DFT results

HoNiGa (Pnma) by DFT (r2SCAN) -> Ho 5d partial density of states at the Fermi level per eV per Ho atom 0.55, Ni 3d partial density of states at the Fermi level per eV per Ni atom 0.40, Ga 4s partial density of states at the Fermi level per eV per Ga atom 0.034, Ga 4p partial density of states at the Fermi level per eV per Ga atom 0.55